Computed values

[DFT (r2SCAN)] La2RuRh3 [P6_3/mmc, hexagonal]: interband ε2 (0.5 eV) = 50, interband ε2 (0.75 eV) = 63, interband ε2 (1 eV) = 62, interband ε2 (1.25 eV) = 48, interband ε2 (1.5 eV) = 41, interband ε2 (2 eV) = 30
[DFT (r2SCAN)] Li3La3InSi2 [P-62m, hexagonal]: interband ε2 (3 eV) = 11, interband ε2 (5 eV) = 4.2